Cd2SeTe (C2/m)
functional: PBEsol
unit cell volume: 396.4 Å³
number of formula units Z: 4

Co2CuIn (No. 156)
functional: PET-OMat-S (machine-learned potential)
unit-cell volume: 56.95 Å³
number of atoms in the cell: 4